First-principles data

NbMo2Be (P42/mmc) by r²SCAN+rVV10 -> unit cell volume (8 atoms) 116.6 Å³
Ba3SrNi2Bi2O12 (P-4m2) by r2SCAN meta-GGA -> unit cell volume 268.9 Å³, number of formula units Z 1
Pb4ZnS3Se2 (R3m, No. 160) by AM05 -> volume of the conventional unit cell (hexagonal axes) 741.7 Å³, number of formula units Z 3, volume per atom 24.72 Å³
In3Al3PN5 (P3m1, No. 156) by r2SCAN meta-GGA -> unit cell volume (12 atoms) 170.7 Å³
BaRa3F8 (Pm-3m, No. 221) by r2SCAN meta-GGA -> unit cell volume (Z = 1) 255.1 Å³
hexagonal Ag2O by r2SCAN meta-GGA -> cell volume (Z = 1) 42.61 Å³, volume per atom 14.20 Å³
Ba3Pd2S (Pmmn, No. 59) by r2SCAN meta-GGA -> cell volume V (Z = 2) 381.7 Å³
HgInPSe (R3m) by TM -> conventional cell volume (hexagonal axes, 12 atoms) 324.8 Å³
TbScO3 (Pnma, No. 62) by MS2 -> unit cell volume (Z = 4) 244.6 Å³, volume per atom 12.23 Å³
CrTa3Se8 (P-6m2, No. 187) by r²SCAN+rVV10 -> unit cell volume 260.6 Å³, number of atoms in the cell 12
TiCuZnAl (F-43m, No. 216) by HSE06 hybrid DFT -> volume of the conventional unit cell (16 atoms) 227.9 Å³
PtTe2 (P-3m1, No. 164) by r²SCAN+rVV10 -> volume of the unit cell (3 atoms) 75.18 Å³, volume per atom 25.06 Å³
FeNiP6 (Pn-3) by r2SCAN meta-GGA -> cell volume (Z = 4) 461.8 Å³
HfZrGe2O8 (P422, No. 89) by DFT (PBEsol) -> conventional cell volume 121.9 Å³, number of formula units Z 1
ordered Cd0.25Hg0.75Se (I-42m, No. 121) by HISS -> volume of the unit cell (16 atoms) 459.4 Å³
AlSiS (R-3m, No. 166) by HSE06 hybrid DFT -> cell volume V (hexagonal axes) 414.7 Å³, number of atoms in the cell 18